| Compound | Symmetry | System | Method | Remark | Result |
|---|---|---|---|---|---|
| hexagonal PtPd15 | #187 | in the unit cell of PtAu15 | PBEsol | - | DOS within ~0.4 eV of EF 2.164 states/eV per atom |
| rhombohedral Mo3Se3I | #148 | neutral Mo self-interstitial (Mo_i), supercell size: 28 atoms | PBEsol | doubtful: the average over energy may be far from the value at the Fermi level itself, and can even change the other way | DOS within ~0.4 eV of EF 0.354 states/eV per atom |
| NiCo2Al3 | I4/mmm | - | LDA | - | DOS within ~0.4 eV of EF 0.566 states/eV per atom; maximum local spin moment 0.000 μ_B |
| cubic cadmium(II) selenide | #225 | - | vdW-DF-cx | - | DOS within ~0.4 eV of EF 0.318 states/eV per atom |
| hexagonal Sc3P2Bi | #194 | [0001] axis strained uniaxially by -4.5% | r²SCAN | doubtful: the average over energy may be far from the value at the Fermi level itself, and can even change the other way | DOS within ~0.4 eV of EF 0.330 states/eV per atom |
| Mg3NiIn3Ge2 | P31m | - | r²SCAN | - | DOS within ~0.4 eV of EF 0.250 states/eV per atom |
| NbVMoSi | Ama2 | - | HSE06 | - | DOS within ~0.4 eV of EF 0.450 states/eV per atom; G_VRH 120.5 GPa; E_VRH 307.0 GPa; frequency of the highest optical mode at Γ in the computed cell 338.0 cm-1; Poisson's ratio from the Hill-averaged bulk and shear moduli 0.274; aggregate compressional wave velocity VP 7.091 km s⁻¹ |
| triclinic Mg3In2Sn3 | #2 | - | BEEF-vdW | - | DOS within ~0.4 eV of EF 0.441 states/eV per atom |
| hexagonal Sc2Co3Fe | #194 | - | HSE06 | - | DOS within ~0.4 eV of EF 0.440 states/eV per atom; degree of spin polarisation around EF -15.69 %; maximum local spin moment 3.082 μ_B |
| orthorhombic Ta3W2Co | #65 | - | r²SCAN | - | DOS within ~0.4 eV of EF 0.640 states/eV per atom; degree of spin polarisation around EF 22.12 %; maximum local spin moment 1.501 μ_B |
| trigonal ordered Hf0.2Ti0.8Te2 | #164 | - | r2SCAN+rVV10 | - | DOS within ~0.4 eV of EF 0.446 states/eV per atom |
| monoclinic MnFe5CoGe | #10 | +2% equibiaxial strain in (100) | PBEsol | doubtful: the average over energy may be far from the value at the Fermi level itself, and can even change the other way | DOS within ~0.4 eV of EF 0.998 states/eV per atom |
| monoclinic V4Pd5Pt3 | #5 | +4.5% biaxial strain parallel to (001), zero out-of-plane strain | OFR2 | - | DOS within ~0.4 eV of EF 0.904 states/eV per atom |
| NaCl-type neptunium monoarsenide | - | Ge incorporated on the As sublattice (GeAs), 1/16 substitution | PBEsol | - | DOS within ~0.4 eV of EF 3.145 states/eV per atom; degree of spin polarisation around EF 90.27 %; net spin magnetisation per cell 59.93 μ_B; maximum local spin moment 3.360 μ_B |
| monoclinic Co4CdInGe4 | #12 | - | SG4 | - | DOS within ~0.4 eV of EF 0.704 states/eV per atom |
| hexagonal Ti6FeIn2 | #189 | W incorporated on the Ti sublattice (WTi) (13-fold site), 1/18 substitution | LDA | - | DOS within ~0.4 eV of EF 1.223 states/eV per atom |
| hexagonal VMoIr6 | #187 | neutral O interstitial (O_i), supercell size: 24 atoms | HISS | - | DOS within ~0.4 eV of EF 0.357 states/eV per atom |
| tetragonal MnRh2Ga | #123 | In incorporated on the Ga sublattice (InGa), 1/8 substitution | PBEsol | - | DOS within ~0.4 eV of EF 0.496 states/eV per atom; degree of spin polarisation around EF 54.73 %; net spin magnetisation per cell 32.68 μ_B; maximum local spin moment 3.530 μ_B |
| C15 LaRh2 | #227 | - | rev-vdW-DF2 | - | DOS within ~0.4 eV of EF 0.742 states/eV per atom |
| rhombohedral Pb3GeSi10 | #160 | - | LDA | - | DOS within ~0.4 eV of EF 0.153 states/eV per atom |
| rhombohedral Pd3Au | #166 | - | r2SCAN+SOC | - | DOS within ~0.4 eV of EF 1.292 states/eV per atom |
| tetragonal Co3Si | #140 | - | HISS | doubtful: the cells may be in different spin or electronic states, so their differences needn't come from the stated change | DOS within ~0.4 eV of EF 0.161 states/eV per atom; degree of spin polarisation around EF 34.26 %; maximum local spin moment 1.769 μ_B |
| monoclinic Ir3Ni5Si8 | #8 | neutral Si vacancy (VSi) (site 5 of 6), supercell size: 32 atoms | LDA | - | DOS within ~0.4 eV of EF 0.301 states/eV per atom |
| tetragonal indium monobismuthide | #87 | neutral In-on-Bi antisite defect (InBi), supercell size: 24 atoms | r²SCAN | - | DOS within ~0.4 eV of EF 0.505 states/eV per atom |
| rhombohedral Li4Co3IrTe8 | #166 | - | r2SCAN+rVV10 | - | DOS within ~0.4 eV of EF 0.288 states/eV per atom |
| tetragonal Ti3WAl2 | #123 | neutral He interstitial (He_i), supercell size: 24 atoms | r²SCAN | - | DOS within ~0.4 eV of EF 0.649 states/eV per atom |
| monoclinic WTlOI3Br | #8 | - | HSE06 | - | DOS within ~0.4 eV of EF 0.341 states/eV per atom |
| cubic Sr8RuRh3 | #221 | - | PBEsol | - | DOS within ~0.4 eV of EF 0.733 states/eV per atom; G_VRH 13.33 GPa; E_VRH 35.51 GPa; c11 82.33 GPa; c12 11.68 GPa; c44 5.97 GPa |
| orthorhombic ScFeAl2 | #63 | spin polarisation off | optPBE-vdW | - | DOS within ~0.4 eV of EF 0.920 states/eV per atom; energy relative to the ferromagnetically initialized state 0.00 meV per Fe atom |
| SbSe2 | Pa-3 | - | PBEsol+D3(BJ) | - | DOS within ~0.4 eV of EF 0.824 states/eV per atom |
| hexagonal LaZnCd | #194 | - | rSCAN | - | DOS within ~0.4 eV of EF 0.820 states/eV per atom |
| tetragonal Sn2C | #119 | - | HSE06 | - | DOS within ~0.4 eV of EF 0.254 states/eV per atom |